crystal & space group & method & unit cell volume [Å³] & number of atoms in the cell & volume per atom [Å³] \\
\hline
Li2FeTiO4 & Cc & r²SCAN+U & 292.8 & 32 & 9.150 \\